Al₂InAgTe₅ (P1, #1) by HSE06 hybrid DFT -> magnetic moment per formula unit 0.00 μB
Fe₂BiLaO₆ (R3, #146) by RPBE -> total spin moment 0.00 μB/formula unit
SnCsCl₃ (R3m, #160) by r2SCAN meta-GGA -> total spin moment 0.00 μB per formula unit
CoSbTe (P2₁3, #198) by r2SCAN meta-GGA -> total magnetic moment 0.00 μB per formula unit
GaZnAgTe₃ (C222₁, #20) by r2SCAN+rVV10 -> total magnetic moment 0.00 μB per formula unit
CuF₃ (P6₃22, #182) by r2SCAN meta-GGA -> total magnetic moment 0.00 μB per formula unit
ZnCdTe₂ (R3m, #160) by HSE06 hybrid DFT -> net magnetic moment 0.00 μB per formula unit
Mn₃Ta₂Ti (P4/mmm, #123) by r2SCAN meta-GGA -> net moment 0.53 μB/formula unit
NiFe₂Mn₃ (I4/mmm, #139) by GGA-PBEsol (remark: another spin order may be lower) -> net magnetic moment 10.61 μB/formula unit
InBiTe (P3m1, #156) by r2SCAN+rVV10 -> total magnetic moment 0.00 μB per formula unit
Rh₂Cs₃I₉ (P3̄m1, #164) by r2SCAN+rVV10 -> total spin moment per formula unit 0.00 μB
L12 Pt₃Sc (Pm3̄m, #221) by r2SCAN meta-GGA -> magnetic moment 0.00 μB per formula unit
Fe3O4 (Pm) by r2SCAN+U -> total magnetic moment 0.00 μB/formula unit
In₅Y₃O₁₂ (Ia3̄d, #230) by HSE06 hybrid DFT -> total magnetic moment 0.00 μB per formula unit
Ni₄Pt₄Fe (I4/mmm, #139) by mBEEF -> net magnetic moment 8.09 μB per formula unit
Pt2PdNi3 (P3m1) by rMS-RPBEl (remark: another spin order may be lower) -> net magnetic moment 3.41 μB per formula unit
Zr₁₉Te₂₀ (R3m, #160) by GGA-PBEsol -> total spin moment 0.00 μB per formula unit
3R-MoSe2 (R3m) by r2SCAN+rVV10 -> magnetic moment 0.00 μB per formula unit
γ′-AlNi₃ by HSE06 hybrid DFT -> net magnetic moment 1.2 μB/formula unit
CaSnO3 (Pnma) by HSE06 hybrid DFT -> net magnetic moment 0.00 μB per formula unit
Sc2CS (P63/mmc) by r2SCAN meta-GGA -> magnetic moment 0.00 μB/formula unit
Ni₄BaO₇ (P6₃/m, #176) by vdW-DF (remark: another spin order may be lower) -> total spin moment 3.87 μB per formula unit
Co₂BaP₂ (I4/mmm, #139) by r2SCAN+rVV10 (remark: the magnetic order is undecided) -> total magnetic moment per formula unit 1.01 μB
Cu4HfO4 (P21) by r2SCAN meta-GGA -> total spin moment 0.00 μB per formula unit
AlW₂B₂ (P4/mbm, #127) by r2SCAN meta-GGA -> net magnetic moment 0.00 μB per formula unit
Ba3In2O6 (I4/mmm) by HSE06 hybrid DFT -> net magnetic moment 0.00 μB/formula unit
CdTl₂Br₈ (C2/m, #12) by r2SCAN+rVV10 -> total spin moment 0.00 μB/formula unit
MnCoNd₂O₆ (C2/c, #15) by r2SCAN+U (remark: 4f moments left out) -> total spin moment 6.0 μB/formula unit
ThZn₄La₂O₄S₅ (P4̄m2, #115) by r2SCAN meta-GGA -> net magnetic moment 0.00 μB/formula unit
CoPdZn2 (P4/mmm) by r2SCAN meta-GGA -> total magnetic moment 1.53 μB per formula unit
V₃IBr₇ (Cm, #8) by r2SCAN+U+rVV10 -> magnetic moment 7.00 μB/formula unit
Ru2IrCo (P-6m2) by r2SCAN meta-GGA (remark: another spin order may be lower) -> total magnetic moment 1.69 μB per formula unit